Simulation summary

With MACE-MPA-0 (machine-learned potential), we obtain for Fe3CoPt2 [P4/mmm] a unit cell volume of 80.00 Å³ and a number of atoms in the cell of 6. Calculations on ZrNF [P4/nmm] with r2SCAN+rVV10 yield a cell volume of 78.48 Å³ and a number of atoms in the cell of 6. Calculations on AlOCl [Pmmn] with rev-vdW-DF2 yield a unit cell volume (6 atoms) of 89.55 Å³. Calculations on orthorhombic GdMnO3 with PBE+U yield a conventional cell volume of 241.2 Å³, a number of atoms in the cell of 20 and a volume per atom of 12.06 Å³. With DFT-r2SCAN, we obtain for GdIr6B3 [Pm] a volume of the conventional unit cell (10 atoms) of 134.6 Å³. With r2SCAN+SOC, we obtain for CaAuMgZnGa [C2] a volume of the conventional unit cell (Z = 2) of 204.5 Å³ and a volume per atom of 20.45 Å³. Calculations on SrCaAg4S4 [C2/m] with DFT-HSE06 yield a volume of the conventional unit cell (20 atoms) of 433.7 Å³ and a volume per atom of 21.69 Å³. With PET-MAD-S 1.6 (machine-learned potential), we obtain for HfMoSb4 [Cm] a volume of the conventional unit cell of 278.1 Å³ and a number of formula units Z of 2. With r2SCAN+D3(BJ), we obtain for α-PbO [P4/nmm] a unit cell volume (Z = 2) of 80.16 Å³. With DFT-HSE06, we obtain for BaSnS3 [Cmcm] a unit-cell volume (20 atoms) of 492.3 Å³ and a volume per atom of 24.62 Å³. With DFT-PBEsol, we obtain for NiCuSb2 [P-3m1] a conventional cell volume of 71.56 Å³ and a number of atoms in the cell of 4. Calculations on Nb2VS4 [Pmma] with r2SCAN+rVV10 yield a volume of the conventional unit cell (14 atoms) of 238.4 Å³. Calculations on AlHF2 [P-1] with DFT-r2SCAN yield a cell volume V (Z = 4) of 162.2 Å³. With DFT-r2SCAN, we obtain for BaTi6O13 [P-1] a unit cell volume (Z = 2) of 460.4 Å³ and a volume per atom of 11.51 Å³. With DFT-r2SCAN, we obtain for HfTi2Cu4Si4 [Imm2] a conventional cell volume of 305.6 Å³ and a number of formula units Z of 2. Calculations on Mn2Fe2Co [C2/m] with MEAM (force field) yield a volume of the conventional unit cell (10 atoms) of 117.7 Å³.